{"formula": "Mg2Si2As3P", "sg": "C2", "xc": "DFT (PBEsol)", "cell volume V [Å³]": 362.7, "number of formula units Z": 2}
{"formula": "Pt6InSb", "sg": "P4/mmm", "xc": "r2SCAN meta-GGA", "cell volume [Å³]": 130.9, "number of formula units Z": 1}
{"formula": "CaFe2S4", "sg": "C2/c", "xc": "r2SCAN meta-GGA", "unit cell volume [Å³]": 634.5, "number of formula units Z": 4}
{"formula": "LiScSi2O6 clinopyroxene", "sg": "C2/c", "xc": "DFT (PBEsol)", "unit cell volume [Å³]": 441.7, "number of formula units Z": 4, "volume per atom [Å³]": 11.04}